DFT results

| Compound | Space group | Method | Result |
|---|---|---|---|
| orthorhombic As2 Ba1 Na3 P1 Sr2 | Amm2, No. 38 | r2SCAN+rVV10 | nearest neighbours (Na–P) 2.91 Å; nearest neighbours (Na–As) 2.99 Å; nearest neighbours (Sr–P) 3.18 Å; nearest neighbours (Ba–P) 3.28 Å |
| orthorhombic Ir2 La3 Pt2 Si4 | Immm, No. 71 | r2SCAN | shear modulus 60.4 GPa; Young's modulus 158 GPa; Poisson ratio 0.31; density 9.89 g/cm³; hydrostatic bulk modulus 139 GPa; universal anisotropy index 0.17 |